First-principles data

| crystal | symmetry | theory | adsorption energy of whole N2 in RPBE [eV] |
|---|---|---|---|
| (0001)-oriented MgTi₃Co₄ surface | R-3m | RPBE | -0.91 |